DFT results

intermetallic PtAuAg10 [Cm, No. 8], -0.8% uniaxial strain along [010] by EAM (force field) -> mean atomic volume 17 Å3/atom